DFT results

crystal & symmetry & functional & remark & m_e* [m_0] \\
\hline
orthorhombic zinc silicon nitride & - & GLLB-SC & - & 0.34 \\
monoclinic As2 Ba1 & No. 7 & r2SCAN+rVV10 & - & 0.74 \\
tetragonal Cd1 S3 Zn2 & No. 119 & PBEsol & - & 0.15 \\
HgMn2SnCl8 & P2/m & r2SCAN+U+rVV10 & - & 1.30 \\
monoclinic Cr1 F1 In1 O4 & No. 12 & r²SCAN & - & 3.70 \\
AuScS2 & R-3m & r²SCAN & doubtful & 0.42 \\
NaBN2H6 & P21/c & r²SCAN & - & 1.40 \\
tetragonal Na1 O1 Sb1 Sr2 & No. 123 & r2SCAN+rVV10 & - & 0.21 \\